Simulation summary

With DFT (r2SCAN), we obtain for SrMg₂ZnGa [I4mm] an energy above hull of 9 meV/atom, a cohesive energy of 2.18 eV/atom, a states at Fermi level of 0.63 per eV per atom, an unenhanced Sommerfeld coefficient of 7.45 mJ/(mol K²) and a density of 3.74 g/cm³.
With PET-OMAD-S (machine-learned potential), we obtain for zirconium orthogermanate (ZrGeO4) [I4₁/amd] a mean linear thermal expansion coefficient at 300 K of 2.719 10⁻⁶/K, a mean Grüneisen parameter at 300 K of 0.609, a heat capacity at constant pressure at 300 K of 110.58 J/(mol K) and an entropy at 298.15 K of 105.84 J/(mol K).
Calculations on PdPt₃Sb₂ [C2/m] with DFT (r2SCAN) yield an energy above hull of 94 meV/atom, a cohesive energy of 4.65 eV/atom, a states at Fermi level of 0.34 per eV per atom, an unenhanced Sommerfeld coefficient of 4.74 mJ/(mol K²), a density of 14.23 g/cm³ and a formation energy with spin-orbit coupling of -0.237 eV/atom.
With PBEsol+DMFT, we obtain for Mo2Ir5Pt [Amm2] an electronic heat capacity coefficient γ of 14.664 mJ/(mol K²).
Calculations on Sr₂PdGa₃ [P-6m2] with DFT (r2SCAN) yield an energy above hull of 27 meV/atom, a cohesive energy of 3.34 eV/atom, a states at Fermi level of 0.64 per eV per atom, an unenhanced Sommerfeld coefficient of 9.00 mJ/(mol K²) and a density of 5.38 g/cm³.
With r2SCAN+rVV10, we obtain for amorphous 21ZrO₂·10SiO₂·69TeO₂ (remark: a learned potential made the glass) a vibrational entropy at 300 K of 2.68 k_B per atom and a zero-point energy of 67.2 meV/atom.
Calculations on V₆CrPt [Amm2] with DFT (r2SCAN) yield an energy above hull of 82 meV/atom, a cohesive energy of 4.85 eV/atom, a states at Fermi level of 0.70 per eV per atom, an unenhanced Sommerfeld coefficient of 13.20 mJ/(mol K²), a density of 8.66 g/cm³ and a formation energy with spin-orbit coupling of -0.203 eV/atom.
With PBEsol+DMFT, we obtain for CoNiPt₂ [P-6m2] (lattice parameters set to CoNiCu₂ values) an electronic heat capacity coefficient γ of 36.160 mJ/(mol K²).
Calculations on Pd2VMo2Se10 [P-3m1] with PBEsol+DMFT yield an electronic heat capacity coefficient γ of 30.47 mJ/(mol K²).
Calculations on Nd₃WO₆(BO₃) [P6₃] with DFT (r2SCAN) yield an isochoric heat capacity (50 K) of 46 J/(mol K), an isochoric heat capacity (100 K) of 115 J/(mol K), an isochoric heat capacity (200 K) of 204 J/(mol K), an isochoric heat capacity (298 K) of 255 J/(mol K), an isochoric heat capacity (600 K) of 315 J/(mol K) and an isochoric heat capacity (1000 K) of 336 J/(mol K).
With PBEsol+DMFT, we obtain for Co₂Ag₂Cu₃ [R3m] (pressure: 9 GPa) an electronic heat capacity coefficient γ of 72.52 mJ/(mol K²).
With DFT-PBEsol, we obtain for Ni₂AuSn [Fm-3m] a lowest optical phonon at the zone centre (negative if imaginary) of 135.6 cm⁻¹, a mean linear thermal expansion coefficient at 300 K of 17.01 10⁻⁶/K, a mean Grüneisen parameter at 300 K of 3.110, a heat capacity at constant pressure at 300 K of 102.12 J/(mol K) and an entropy at 298.15 K of 163.92 J/(mol K).
Calculations on tellurium(IV) oxide (TeO2) [C2/c] with r2SCAN+rVV10 yield a vibrational entropy (50 K) of 8.4 J/(mol K), a vibrational entropy (100 K) of 21.9 J/(mol K), a vibrational entropy (200 K) of 47.1 J/(mol K), a vibrational entropy (298 K) of 67.5 J/(mol K), a vibrational entropy (600 K) of 112.5 J/(mol K) and a vibrational entropy (1000 K) of 148.8 J/(mol K). In the lab, TeO2 (P41212) shows a standard entropy of 16.99 cal/(mol K) (298 K).
With r2SCAN+rVV10, we obtain for BaTiSe2S [P4/mmm] an energy above hull of 82 meV/atom, a cohesive energy of 4.89 eV/atom, a states at Fermi level of 0.21 per eV per atom, an unenhanced Sommerfeld coefficient of 2.50 mJ/(mol K²) and a density of 5.11 g/cm³.
Calculations on YScCuZn [F-43m] with DFT (r2SCAN) yield an energy above hull of 39 meV/atom, a cohesive energy of 3.67 eV/atom, a states at Fermi level of 0.71 per eV per atom, an unenhanced Sommerfeld coefficient of 6.68 mJ/(mol K²) and a density of 5.52 g/cm³.
Calculations on Pu₂TeI₂ [R-3m] with r2SCAN+rVV10 yield an energy above hull of 0.0 meV/atom, a cohesive energy of 3.99 eV/atom, a states at Fermi level of 0.44 per eV per atom, an unenhanced Sommerfeld coefficient of 5.20 mJ/(mol K²), a density of 7.93 g/cm³ and a formation energy with spin-orbit coupling of -1.287 eV/atom.